Simulation summary

* Ba$_{4}$HoPt$_{3}$O$_{12}$ [C2/m, monoclinic]: DFT-HSE06 (remark: 4f levels left out) computed E$_{g}$ (one spin channel) 3.87 eV
* Mg$_{2}$NbO$_{2}$F$_{3}$ [Pm, monoclinic]: DFT-r2SCAN V/N 11.6 Å3/atom
* Na$_{2}$Nb$_{2}$O$_{5}$Cl$_{2}$ [I4/mmm, tetragonal]: r²SCAN shifted to the HSE06 gap direct absorption edge (α = 1 μm⁻¹) 3.79 eV, computed onset energy in excess of the band gap E$_{g}$ 0.91 eV, direct absorption edge (α = 10 μm⁻¹) 4.03 eV, coefficient of direct absorption for 589 nm light 0.00 per μm, photovoltaic efficiency limit of a 0.5 μm film from direct optical transitions 0.3 %
* Sr$_{3}$ZnNiO$_{6}$ [R$\bar{3}$c, rhombohedral], for T = 600 K: r²SCAN+U phonon frequency at which cumulative κ$_{lat}$ reaches 50% of the total 60 1/cm, phonon frequency at which cumulative κ$_{lat}$ reaches 90% of the total 246 1/cm
* Ta5Ru [C2/m], +1.5% uniaxial strain along [010]: PET-OMat-S (machine-learned potential) V/N 17.5 Å3/atom
* Mn$_{2}$Ga$_{5}$ [P4/mbm, tetragonal]: DFT-r2SCAN phonon free energy at 50 K 30 meV per atom, phonon free energy at 100 K 26 meV per atom, phonon free energy at 200 K 7 meV per atom, phonon free energy at 298 K -22 meV per atom, phonon free energy at 600 K -157 meV per atom, phonon free energy at 1000 K -394 meV per atom
* Pm-3m Sc3InN(100) on Pm-3m RuAl(100): r²SCAN+rVV10 work of separation (WoS) 4.35 J/m2, shortest interatomic distance across the interface 2.30 Å, junction contact potential -1.00 eV
* TiMnAl$_{2}$ [P4/mmm, tetragonal]: DFT-r2SCAN (remark: the magnetic order is undecided) maximum local magnetic moment 3.15 Bohr magnetons, μ$_{0M}$ 0.60 T, absolute spin polarisation at the Fermi level 30 %, ferromagnetic stabilization energy relative to the lowest competing magnetic order 1 meV per magnetic atom
* La5ScIn2N2 [I4/mmm]: DFT-r2SCAN V/N 25.5 Å3/atom
* K2TlSnBr6 [P21/c]: r²SCAN+rVV10 net magnetic moment μ 0.00 Bohr magnetons per atom
* Ag2HgSnTe2Se2 [Fmm2], (010)-oriented surface, top layer half a layer of Ag2Te2, then HgSnSe2: r²SCAN+rVV10 mean of the two principal surface stresses (tension positive) 0.2 N/m
* NiRuGaAl [Pmmm]: DFT-r2SCAN mean Ni Bader volume 14.1 Å^3, mean Ru Bader volume 19.6 Å^3, mean Ga Bader volume 11.4 Å^3, mean Al Bader volume 5.3 Å^3